First-principles data

Rb2NaAl3F12 [P21/m] by DFT-r2SCAN => C_V at 50 K 79 J/(mol K), C_V at 100 K 171 J/(mol K), C_V at 200 K 297 J/(mol K), C_V at 298 K 360 J/(mol K), C_V at 600 K 421 J/(mol K), C_V at 1000 K 439 J/(mol K)
ZrCu₄ZnAl₂ [#166] by DFT-r2SCAN => energy above hull (E_hull) 73 meV/atom, cohesive energy (E_coh) 3.99 eV atom⁻¹, total DOS at the Fermi energy 0.37 per eV per atom, unrenormalised electronic heat capacity coefficient 6.88 mJ/(mol K²), calculated density 6.86 g/cm³
Fe₃InAl₂ [#123] by PBEsol+DMFT => Sommerfeld coefficient 84.96 mJ/(mol K²)
L12 CoPt₃ by DFT-r2SCAN => mass-specific heat capacity at room temperature 0.156 kJ/(kg K), electronic contribution to the heat capacity 2.4 J/(mol K)